Computed values

GaBrCl2 in P1 | HSE06+D3 | unit cell volume (Z = 2) 203.7 Å³ | volume per atom 25.47 Å³
NiSr3Sb2O9 in P-3m1 | DFT-HSE06 | unit cell volume (15 atoms) 190.7 Å³
Nb2V3Ga in P63/mmc | DFT-r2SCAN | unit cell volume (12 atoms) 180.4 Å³
SnCdTl2Se4 in I-42m | rVV10 | unit cell volume 469.3 Å³ | number of formula units Z 2
Tl5I5Br in C2/m | r²SCAN+rVV10 | unit cell volume 902.2 Å³ | number of atoms in the cell 22
ZrWSi in P-62m | MACE-MPA-0 (machine-learned potential) | unit cell volume (Z = 3) 150.6 Å³ | volume per atom 16.74 Å³
Ni3Mn2Re in P4/mmm | DFT-PBE | unit cell volume (6 atoms) 72.90 Å³ | volume per atom 12.15 Å³
Ba3Cu2P4 in C2/m | DFT-PBEsol | unit cell volume (Z = 2) 398.2 Å³